crystal  space group  case  theory  remark  electron effective mass [m_e]
RbKBaSrI6  R3  -  WC  -  0.33
K2TiI2Br4  C2/m  -  r²SCAN+rVV10  -  2.80
CsAuPaS3  Cmcm  -  r²SCAN+rVV10  -  7.80
orthorhombic ZnSnN2  Pna21  -  WC  doubtful: the gap is so narrow that the bands may be inverted  0.04
Cu2HgSiTe3S  Cm  -  r²SCAN+rVV10  -  0.18
CuNiFe4O8  C2/m  -  r²SCAN+U  -  3.60
C12H14N4O6Hg  P-1  -  HSE06+D3(BJ)  -  1.53
Ba4Sn3O10  I4/mmm  -  r²SCAN, without spin-orbit coupling, over all directions  -  0.36
CsNaS  P-6m2  -  HSE  -  0.32
LuBiO4  I41/a  -  GGA-PBEsol  -  0.24
SrCaMgPAs  Cmc21  under biaxial strain of +3.6% in the (100) plane  GGA-PBEsol  -  0.36
TlCeGeS4  P-1  -  r²SCAN+rVV10  -  6.20
Sr2MgTe3  P-3m1  -  MS2  -  0.37
Cd2(C4O4)(OH)2  Pbca  -  r²SCAN+rVV10  -  0.54
MgCu2SnTe4  I-4  -  TASK  -  0.24